Within r²SCAN+rVV10, Sb2O2S (P21/m) is found to have a calculated energy gap of 2.40 eV.
Within r²SCAN, Tl2Cu2S3 (Pnma) is found to have a b-axis hole effective mass of 0.52 m0, a hole effective mass along [001] of 24 m0 and an effective hole mass parallel to a of 29 m0.
Within r²SCAN, Sn3PS4F3 (R3) is found to have an electron DOS mass mde of 1.6 m0, a conduction band effective density of states Nc at 300 K of 4.9e+19 per cm³, a gap to the next-higher conduction band of 0.40 eV, an effective mass of holes of 1.7 m0, a hole density-of-states effective mass of 3.4 m0 and an effective density of states at the valence band edge at 300 K of 1.6e+20 per cm³.
Fe3CoPdMn (P3m1) (P = 5 GPa) was studied in r²SCAN, where its lattice parameter along the a axis equals 4.096 Å, its unit-cell parameter c equals 5.109 Å, its density equals 8.677 g cm⁻³, its average nearest-neighbor distance equals 2.451 Å, its smallest first-neighbour distance of manganese equals 2.516 Å and its maximum first-shell bond length around manganese equals 3.023 Å.
La2InAl (P4/mmm) was studied in WC, where its volume per atom equals 28.6 Å^3/atom.
C16H11ClOSe (P-1) was studied in r²SCAN+rVV10, where its energy above the convex hull equals 254 meV/atom, its crystal binding energy relative to isolated atoms equals 5.19 eV/atom and its density equals 1.73 g cm⁻³.
Au4InSn5 (Immm) was studied in r²SCAN, where its principal EFG component Vzz at the In site equals 28.0 ×10²¹ V/m², its indium electric field gradient (EFG) asymmetry parameter equals 0.42, its In quadrupolar coupling constant CQ (absolute value) equals 523 MHz and its maximum indium nuclear quadrupole resonance (NQR) frequency equals 85.8 MHz.
Within r²SCAN+rVV10, La3GaN (Pm-3m) is found to have a density of states at the Fermi energy of 0.44 per eV per atom.
Within r²SCAN, RbAg3Al2 (P6/mmm) is found to have a bulk modulus K of 57 GPa.
Cs3GeSe3 (C2/c) was studied in r²SCAN+rVV10, where its shear modulus G equals 10.5 GPa, its elastic modulus equals 25.6 GPa, its Poisson ratio equals 0.22, its density equals 4.56 g cm⁻³, its incompressibility K equals 14.8 GPa and its universal anisotropy equals 0.46.
Within r²SCANh, Ge23O44(AsO4) (C2) is found to have a density of 4.25 g cm⁻³.
Within r²SCAN, LaMoN3 (P4mm) is found to have a number of electrons in occupied 2p states per N atom of 3.9 and a DOS-weighted average of E − EF over occupied N 2p states of -2.98 eV.
Within r²SCAN, double perovskite Ca2LuNbO6 (T/K = 300) is found to have a 100 × F_cubic/F_harmonic at classical thermal displacements of 16, a Γ_4ph as a percentage of Γ_total for heat-carrying phonons of 12 and a coherences' conductivity κC as a percentage of total lattice thermal conductivity of 17.
The (111) surface of TbDyC4 (C2/m) was studied in r²SCAN, where its r2SCAN energy change on adsorption of N2 without dissociation equals -0.33 eV.
ZnAl5 (P63/mmc) was studied in GGA-PBEsol, where its calculated energy gap equals 0.00 eV.
Ta3Zn (Pm-3n) was studied in BEEF-vdW, where its calculated energy gap equals 0.00 eV.